Calculated properties

compound, symmetry, functional, result
monoclinic BiRbGeS4, "P2_1/c, monoclinic", LDA, volume of the unit cell (28 atoms) 711.8 Å³
orthorhombic CdTbCsSe3, "Cmcm, orthorhombic", r²SCAN, unit-cell volume 772.1 Å³; number of atoms in the cell 24; volume per atom 32.17 Å³
rhombohedral silicon disulfide (SiS2), "R3, rhombohedral", r²SCAN, "volume of the conventional unit cell (hexagonal axes, 27 atoms) 666.1 Å³"
monoclinic aluminum chloride (AlCl3), "C2/m, monoclinic", rev-vdW-DF2, unit cell volume (Z = 4) 353.6 Å³
ZrSi2, Cmcm, HSE, unit cell volume (Z = 4) 198.5 Å³
RuRh2Co2Al5, Cm, PET-OMat-S (machine-learned potential), volume of the conventional unit cell (20 atoms) 255.5 Å³
tetragonal FeTiAs, "P4/nmm, tetragonal", r2SCAN+rVV10, volume of the unit cell 85.14 Å³; number of atoms in the cell 6; volume per atom 14.19 Å³
monoclinic Y5BS4, "C2/m, monoclinic", r²SCAN, unit cell volume 420.4 Å³; number of formula units Z 2